## RhAsSe [No. 198]
DFT (r2SCAN) results
conventional cell volume: 212.7 Å³
number of atoms in the cell: 12

## intermetallic NbRhGa [No. 187]
DFT (r2SCAN) results
unit-cell volume (Z = 1): 45.78 Å³
volume per atom: 15.26 Å³

## intermetallic Sr2AgMg [No. 38]
MS-PBEl results
unit cell volume (Z = 2): 293.3 Å³

## SnSi3O8 [No. 1]
DFT (PBEsol) results
unit cell volume (12 atoms): 227.0 Å³

## lead rhenium oxide (PbRe2O6) [No. 162]
DFT (r2SCAN) results
unit-cell volume (Z = 1): 127.1 Å³

## Rb16K7AgRh8Cl48 [No. 164]
HSEsol results
unit cell volume (Z = 1): 2534 Å³

## HgTe [F-43m]
Stillinger-Weber (force field) results
unit cell volume: 269.6 Å³
number of atoms in the cell: 8

## hafnium zirconium nitride (HfZrN2) [No. 187]
DFT (PBEsol) results
unit cell volume: 47.51 Å³
number of formula units Z: 1